First-principles data

DFT-r2SCAN gives B6Ta5 in Cmmm, #65 a perceptual lightness L* of 78, a CIELAB a* (+ red, − green) of 1, a b* of 6 and a chroma (C*_ab) of 6.
DFT-r2SCAN predicts that AgCu2Y2 in Cmmm, #65 has a reflectivity for light of wavelength 450 nm of 41 %, a reflectivity for light of wavelength 550 nm of 50 %, a reflectivity for light of wavelength 633 nm of 64 % and a reflectivity for light of wavelength 650 nm of 67 %.
DFT-r2SCAN predicts that F6NaRuTl2 in Fm-3m, #225 has a formation enthalpy of -2.19 eV/atom.
DFT-HSE06 predicts that TiW2MoSi8 in Pmmm has a mean density of states in a window of roughly ±0.4 eV centred on E_F of 0.192 states/eV per atom.
DFT-r2SCAN gives B2Co5Mg2Sn in P4/mbm, #127 a Co 3d partial density of states at the Fermi level per eV per Co atom of 0.41, a Sn 5s partial density of states at the Fermi level per eV per Sn atom of 0.015, a Sn 5p partial density of states at the Fermi level per eV per Sn atom of 0.13 and a B 2p partial density of states at the Fermi level per eV per B atom of 0.12.
r2SCAN+rVV10 with HSE06 band edges gives cubic MgSe(100) on top of tetragonal CaGeN2(001) a valence band step from CaGeN2 to MgSe of 0.11 eV and a conduction band step from CaGeN2 to MgSe of -1.36 eV.
DFT-r2SCAN gives Ge4InLa2Rh3 in P-4m2, #115 an average Bader volume of La of 21.5 Å^3, an average Bader volume of Rh of 20.7 Å^3, an average Bader volume of In of 19.5 Å^3 and an average Bader volume of Ge of 18.0 Å^3.
HSE06+D3(BJ) gives InGaSSe in R3m an effective mass of electrons of 0.17 mₑ.
DFT-r2SCAN predicts that NiSbTm in F-43m, #216 (temperature: 300 K) has a frequency ω at which the normalized cumulative κ_L reaches 50% of 69 cm⁻¹ and a frequency ω at which the normalized cumulative κ_L reaches 90% of 147 cm⁻¹.
DFT-r2SCAN gives AuIn2LaPt in P4/nmm, #129 a mean atoms-in-molecules (AIM) charge on La of 1.65 e, a mean atoms-in-molecules (AIM) charge on Pt of -1.55 e, a mean atoms-in-molecules (AIM) charge on Au of -0.89 e and a mean atoms-in-molecules (AIM) charge on In of 0.39 e.
DFT-r2SCAN gives Cs4Np3O10 in I4/mmm a magnetization M of 0.29 Bohr magnetons per atom.
DFT-r2SCAN predicts that MgGaRhO4 in Imma (at 300 K) has a frequency ω at which the normalized cumulative κ_L reaches 50% of 85 cm⁻¹ and a frequency ω at which the normalized cumulative κ_L reaches 90% of 193 cm⁻¹.